First-principles data

crystal & symmetry & functional & result \\
\hline
YAG (Y3Al5O12) & Ia-3d & rev-vdW-DF2 & conventional cell volume 1750 Å³; number of formula units Z 8; volume per atom 10.94 Å³ \\
RhZnCu4 & F-43m & HISS & unit cell volume (Z = 4) 304.2 Å³ \\
trigonal Fe5Pb & P-3m1 & PET-OMat-S (machine-learned potential) & volume of the unit cell 82.19 Å³; number of atoms in the cell 6 \\
In2GaAlP4 & P-4m2 & PET-OMat-S (machine-learned potential) & cell volume 187.9 Å³; number of formula units Z 1; volume per atom 23.49 Å³ \\
cubic BaPt4In & F-43m & HSE06 & cell volume 469.8 Å³; number of formula units Z 4; volume per atom 19.57 Å³ \\
H4Pb2CuO4BrCl & P4mm & SevenNet-0 (machine-learned potential) & unit cell volume 207.1 Å³; number of formula units Z 1 \\
rhombohedral Mg3In2Se6 & R3 & PBEsol+D3 & conventional cell volume (hexagonal axes) 880.4 Å³; number of atoms in the cell 33 \\
tetragonal AgGa3As2S2 & P-4m2 & BLYP & unit cell volume 196.2 Å³; number of formula units Z 1 \\
monoclinic La4BiAs2Te & P2/m & HSE06 & conventional cell volume (Z = 1) 256.8 Å³; volume per atom 32.10 Å³ \\
tetragonal Ca3Fe2O6 & I4/mmm & rigid-ion Morse (force field) & cell volume 271.6 Å³; number of atoms in the cell 22 \\
tetragonal Mo4C & I4_1/amd & PBEsol & unit cell volume (20 atoms) 271.2 Å³ \\
kesterite Cu2ZnGeS4 & I-4 & r²SCAN & volume of the conventional unit cell (Z = 2) 296.5 Å³; volume per atom 18.53 Å³ \\